Simulation summary

Task: estimate the DFT-r2SCAN result for BaZn(BO3)F (P-6).
Answer: electron effective mass in the ab plane 0.52 m_e and electron effective mass along c 0.49 m_e

Q: What does r2SCAN+rVV10 give for LaGd3O4Br4 (Amm2)?
A: The a-axis electron effective mass is 4.1 m_e, the electron effective mass along b is 10 m_e and the electron effective mass along c is 34 m_e.

Task: estimate the r2SCAN+rVV10 result for C3H11N6O3PS2 (P-1).
Answer: electron effective mass along a direction 4° from [100] 8.1 m_e and effective mass of electrons at an angle of 17° to [01−1] 35 m_e

Task: estimate the r2SCAN+rVV10 result for C18H14BrN (P1).
Answer: effective mass of electrons at an angle of 4° to [1−11] 3.4 m_e and me* at 28° from the (100) plane normal 25 m_e

Task: estimate the r2SCAN+rVV10 result for TlCeI4 (C2/m).
Answer: electron effective mass along b 8.0 m_e

Q: What does r2SCAN+U give for Ac3FeGa2O9 (P-3m1)?
A: The electron effective mass in the ab plane is 4.0 m_e and the electron effective mass along c is 20 m_e.

Task: estimate the r2SCAN+rVV10 result for Ba2InSbTe5 (Pnma).
Answer: electron effective mass along b 0.13 m_e, a-axis electron effective mass 0.29 m_e and electron effective mass along c 0.47 m_e

Q: What does r2SCAN+U+rVV10 give for Cs3CrBr6 (P21/c)?
A: The effective electron mass along c* is 3.0 m_e, the electron effective mass along b is 3.2 m_e and the a-axis electron effective mass is 3.9 m_e.

Task: estimate the r2SCAN+rVV10 result for Ag3CuS2 (R-3m).
Answer: electron effective mass in the ab plane 0.37 m_e and electron effective mass along c 0.55 m_e

Q: What does r2SCAN+rVV10 give for C12H8N6 (P21/c)?
A: The electron effective mass along b is 2.4 m_e and the a-axis electron effective mass is 3.4 m_e.

Q: What does r2SCAN+U+rVV10 give for Mn3GeCl8 (R-3m)?
A: The electron effective mass in the ab plane is 1.7 m_e.

Q: What does r2SCAN+U+rVV10 give for Rb3VCl6 (C2/c)?
A: The electron effective mass along c is 9.2 m_e and the electron effective mass along b is 41 m_e.

Q: What does DFT-r2SCAN give for Cs2MnH6 (P63mc)?
A: The electron effective mass in the ab plane is 8.6 m_e and the electron effective mass along c is 26 m_e.

Task: estimate the r2SCAN+rVV10 result for RbTlSnBr4 (I4mm).
Answer: electron effective mass in the ab plane 0.18 m_e and electron effective mass along c 25 m_e

Task: estimate the DFT-r2SCAN result for Eu2SiS4 (P21).
Answer: effective mass of electrons at an angle of 4° to the crystallographic c axis 0.44 m_e, electron effective mass along b 0.86 m_e and me* at 4° from the (100) plane normal 1.3 m_e

Task: estimate the DFT-r2SCAN result for Na2Be2Si3O9 (Pnma).
Answer: a-axis electron effective mass 0.51 m_e, electron effective mass along b 0.52 m_e and electron effective mass along c 0.53 m_e

Q: What does DFT-r2SCAN give for Y3RuO7 (Amm2)?
A: The a-axis electron effective mass is 0.48 m_e, the electron effective mass along b is 1.6 m_e and the electron effective mass along c is 2.6 m_e.

Q: What does DFT-r2SCAN give for Ca5CuO6 (C2/m)?
A: The electron effective mass along a direction 6° from [100] is 31 m_e.

Q: What does r2SCAN+rVV10 give for LiScPaSe4 (Imma)?
A: The a-axis electron effective mass is 0.79 m_e, the electron effective mass along c is 0.98 m_e and the electron effective mass along b is 1.2 m_e.

Task: estimate the r2SCAN+rVV10 result for BaSb2Se4 (Cmcm).
Answer: a-axis electron effective mass 0.15 m_e, electron effective mass along b 0.19 m_e and electron effective mass along c 1.1 m_e

Task: estimate the DFT-r2SCAN result for Ca(OH)2 (P21/c).
Answer: me* at 12° from the (100) plane normal 0.54 m_e and electron effective mass perpendicular to that direction 0.48 m_e

Q: What does r2SCAN+rVV10 give for Rb3BAsP (Cc)?
A: The effective mass of electrons at an angle of 7° to the crystallographic c axis is 0.51 m_e, the me* at 7° from the (100) plane normal is 0.58 m_e and the electron effective mass along b is 0.68 m_e.

Task: estimate the DFT-r2SCAN result for La2ThS5 (Pnma).
Answer: electron effective mass along b 0.70 m_e, a-axis electron effective mass 0.77 m_e and electron effective mass along c 1.1 m_e

Task: estimate the DFT-r2SCAN result for Mn2Zr3S8 (C2/m).
Answer: electron effective mass along b 0.38 m_e, effective mass of electrons at an angle of 12° to the crystallographic c axis 1.0 m_e and me* at 12° from the (100) plane normal 8.0 m_e

Q: What does r2SCAN+rVV10 give for BaLaCuS3 (Cmcm)?
A: The a-axis electron effective mass is 0.42 m_e, the electron effective mass along b is 0.82 m_e and the electron effective mass along c is 1.0 m_e.

Task: estimate the r2SCAN+rVV10 result for C2H4BrN3 (P21/c).
Answer: electron effective mass along a direction 19° from [100] 5.1 m_e, electron effective mass along b 5.6 m_e and electron effective mass along a direction 19° from the reciprocal axis c* 30 m_e

Task: estimate the DFT-r2SCAN result for Pa2PuO7 (R-3m).
Answer: electron effective mass in the ab plane 4.7 m_e

Q: What does r2SCAN+rVV10 give for AuSeO3 (P-1)?
A: The effective mass of electrons at an angle of 7° to [11−1] is 1.3 m_e, the effective mass of electrons at an angle of 24° to [1−10] is 3.0 m_e and the effective mass of electrons at an angle of 24° to [011] is 18 m_e.

Task: estimate the DFT-r2SCAN result for Cs2HfTe3O12 (R-3m).
Answer: electron effective mass in the ab plane 0.45 m_e and electron effective mass along c 0.39 m_e

Task: estimate the r2SCAN+rVV10 result for KIBr6 (P1).
Answer: effective mass of electrons at an angle of 3° to the crystallographic c axis 0.40 m_e, effective mass of electrons at an angle of 24° to [110] 16 m_e and effective mass of electrons at an angle of 23° to [1−10] 36 m_e

Task: estimate the DFT-r2SCAN result for LaYS3 (Pnma).
Answer: electron effective mass along b 0.45 m_e, electron effective mass along c 0.50 m_e and a-axis electron effective mass 0.51 m_e

Task: estimate the r2SCAN+U+rVV10 result for KScVCl6 (P-31c).
Answer: electron effective mass in the ab plane 22 m_e